Within r2SCAN+U, RbBaCrO4 (Pnma) is found to have a formation energy of -2.45 eV/atom.
monoclinic indium aluminum arsenide In₄AlAs₅ (Cm, monoclinic) ((100) plane strained biaxially by +0.75%) was studied in HSE06 hybrid DFT, where its lattice constant a equals 14.09 Å, its lattice constant b equals 4.285 Å, its lattice constant c equals 10.49 Å, its density equals 5.208 g/cm³, its mean distance to the nearest neighbour equals 2.574 Å and its shortest distance from In to its first shell of neighbours equals 2.631 Å.
Within HSE06 hybrid DFT, monoclinic strontium rhodium iridium oxide Sr₂RhIrO₆ (C2/m, monoclinic) is found to have a calculated gap of one spin of 3.35 eV.
Within AMSET (r2SCAN's bands fitted to HSE06's, with spin-orbit coupling), tetragonal Ga₂GeMgN₄ (I4̄2m, tetragonal) (temperature: 300, bands: hse06, carriers: holes, doping: 19) is found to have a mobility of holes at 300 K by AMSET of 87 cm²/(V s), a mobility of holes at 300 K by AMSET along the second-best axis of 83 cm²/(V s), a share of polar phonons in the pure crystal's scattering of holes at 300 K of 64 %, a rate at which polar phonons scatter holes in the pure crystal at 300 K of 12.3 per ps, a mobility with 10¹⁹ holes per cm³ at 300 K by AMSET of 28 cm²/(V s) and a conductivity with 10¹⁹ holes per cm³ at 300 K by AMSET of 44 S/cm.
tetragonal copper nickel sulfide CuNiS₂ (P4̄m2, tetragonal) was studied in r2SCAN meta-GGA, where its formation energy equals -0.36 eV/atom.
Within r2SCAN meta-GGA, SrRu2Si2 (I4/mmm) is found to have an electrons per atom (filled shells, Ru 4d) of 7.7, a band centre from the Fermi level (filled shells, Ru 4d) of -2.43 eV, an electrons per atom (filled shells, Si 3p) of 2.8 and a band centre from the Fermi level (filled shells, Si 3p) of -3.29 eV.
Sb2Te (Cmcm) was studied in r2SCAN+rVV10, where its shear modulus equals 12.8 GPa, its Young's modulus equals 35.6 GPa, its Poisson ratio equals 0.39, its density equals 6.79 g/cm³, its hydrostatic bulk modulus equals 56.1 GPa and its universal anisotropy index equals 3.6.
hexagonal scandium gold germanide ScAuGe (P6₃mc, hexagonal) was studied in r2SCAN meta-GGA, where its reflectance (450 nm) equals 56 %, its reflectance (550 nm) equals 53 %, its reflectance (633 nm) equals 51 % and its reflectance (650 nm) equals 51 %.
Within r2SCAN+rVV10, a film of NbIr(101) (P4/mmm) on MgO(100) (Fm3̄m) is found to have a shortest distance across of 2.20 Å and an interface dipole of 2.08 eV.
Substitutional chlorine on the oxygen site in triclinic Nb₂O₅ (niobium pentoxide) (P1, triclinic) (site at 0.62 0.4 0.85, multiplicity 1, Wyckoff letter a) was studied in r2SCAN with HSE06 band edges (remark: further charges may be stable), where its emission width at 300 K (hole capture at charge 0) equals 0.55 eV.
cubic TiAuZnAl intermetallic (F4̄3m, cubic) was studied in HSE06 hybrid DFT, where its lowest optical phonon at the zone centre (negative if imaginary) equals 100.3 cm⁻¹.
GeCl3 (R-3) was studied in rev-vdW-DF2, where its median energy of the optical transitions equals 8.134 eV.
A neutral vacancy on the vanadium sublattice (site 2 of 4) in trigonal TiTa₃V₈ intermetallic (P3m1, trigonal) (calculated in a cell of 36 atoms) was studied in DFT (PBEsol), where its density of states within about 0.4 eV of the Fermi level equals 1.187 states/eV per atom.
Within r2SCAN+rVV10, ScInS3 (Cmc21) is found to have an electron mass within layers of 0.83 m_e, an electron density of states mass of 2.2 m_e, an effective density of conduction states at 300 K of 8.4e+19 per cm³, a distance to the next conduction band of 0.00 eV, a hole mass of 0.72 m_e and a hole mass within layers of 1.5 m_e.
a film of CoSi₂(111) (Fm3̄m) on W(111) (Im3̄m) was studied in r2SCAN+rVV10, where its work of separation equals 4.17 J/m², its shortest distance across equals 2.33 Å and its contact potential equals 0.88 eV.
Within r2SCAN+rVV10, tetragonal CuNaO₂Rb₄Se (P4/mmm, tetragonal) is found to have a formation energy of -1.18 eV/atom.
Within r2SCAN with HSE06 band edges, a vacancy on the calcium sublattice in orthorhombic B₄CaS₇ (Pmn2₁, orthorhombic) (in the growth regime where the defect forms most readily) is found to have a formation energy with Fermi level in mid gap of 0.24 eV.
trigonal CGe₃ (P3̄m1, trigonal) was studied in DFT (PBEsol), where its lowest optical phonon at the zone centre (negative if imaginary) equals 51.06 cm⁻¹.
Within r2SCAN+rVV10 and r2SCAN, trigonal GeInS₃ (P3̄1m, trigonal) is found to have an electron Frohlich coupling of 0.596, an electron polaron binding of 19 meV, an electron polaron mass of 0.22 m_e, a hole Frohlich coupling of 1.75, a hole polaron binding of 57 meV and a hole polaron mass of 2.1 m_e.
Within r2SCAN+rVV10, monoclinic magnesium mercury selenide MgHg₂Se₃ (Cc, monoclinic) is found to have a bulk modulus of 52 GPa.
P-type transport in orthorhombic zinc tin oxide ZnSn₂O₅ (Cmcm, orthorhombic) was studied in r2SCAN+SOC, where its highest power factor over relaxation time (600 K) equals 54 ×10¹⁰ W/(m K² s) and its highest power factor over relaxation time (900 K) equals 68 ×10¹⁰ W/(m K² s).
orthorhombic Ge₁₂NRh₆Ru₂Y₂ (Cmm2, orthorhombic) (spin polarization neglected) was studied in r2SCAN meta-GGA, where its density equals 8.00 g/cm³, its cohesive energy equals 5.05 eV/atom and its states at Fermi level equals 0.239 per eV per atom.
Within r2SCAN+rVV10 with HSE06 band edges, Pm-3m ScPt3(100) on Ia-3d Y3Al5O12(100) (remark: this method failed a lab check: a barrier's change between two metals on one substrate) is found to have an electron barrier of 2.03 eV and a hole barrier of 4.22 eV.
orthorhombic Cl₃NPu₂ (Iba2, orthorhombic) was studied in r2SCAN+U, where its nearest neighbours (Pu–N) equals 2.25 Å and its nearest neighbours (Pu–Cl) equals 2.83 Å.
orthorhombic vanadium cobalt phosphide VCoP (Pnma, orthorhombic) was studied in r2SCAN meta-GGA, where its bulk modulus equals 213 GPa.
Within G0W0@r2SCAN, monoclinic Pd₄Cu₃ intermetallic (C2/m, monoclinic) is found to have a lifetime of electrons at 2 eV by G0W0 of 8.9 fs, an inelastic mean free path of electrons at 2 eV by G0W0 of 9.2 nm, an inelastic mean free path of electrons at 5 eV by G0W0 of 2.4 nm, a lifetime of holes at 2 eV by G0W0 of 2.0 fs and an inelastic mean free path of holes at 2 eV by G0W0 of 0.3 nm.
tetragonal Ca₄LaMg₅ intermetallic (P4/mmm, tetragonal) was studied in r2SCAN meta-GGA, where its elastic constant (C11) equals 35.7 GPa, its elastic constant (C12) equals 24.2 GPa, its elastic constant (C13) equals 22.9 GPa, its elastic constant (C33) equals 37.2 GPa, its elastic constant (C44) equals 28.3 GPa and its elastic constant (C66) equals 29.1 GPa.
In the lab, Mg2GeO4 (spinel, Fd-3m) shows an optical gap of 5.1 eV (film, spectroscopic ellipsometry). Within HSE06 hybrid DFT, tetragonal Mg₂GeO₄ (magnesium orthogermanate) (P4₁22, tetragonal) is found to have a calculated band gap of 5.66 eV.
Within r2SCAN meta-GGA, triclinic Ag₂AsSe₄Sn (P1, triclinic) is found to have an elastic constant (C24) of 4.5 GPa, an elastic constant (C25) of -0.3 GPa, an elastic constant (C26) of 5.0 GPa, an elastic constant (C34) of 0.8 GPa, an elastic constant (C35) of -4.9 GPa and an elastic constant (C36) of 1.6 GPa.
Within r2SCAN+rVV10, monoclinic Se₂TeTl₂ (C2/c, monoclinic) is found to have an energy above hull of 52 meV/atom, a cohesive energy of 2.77 eV/atom, a density of 7.71 g/cm³ and a formation energy with spin-orbit coupling of -0.201 eV/atom.
tetragonal Ca₆AuIn₂ intermetallic (P4₂/mnm, tetragonal) was studied in r2SCAN meta-GGA, where its calculated band gap equals 0.00 eV.
tetragonal Rh₄PdAl₅ intermetallic (P4/mmm, tetragonal) was studied in r2SCAN meta-GGA, where its reflectance (450 nm) equals 38 %, its reflectance (550 nm) equals 47 %, its reflectance (633 nm) equals 53 % and its reflectance (650 nm) equals 54 %.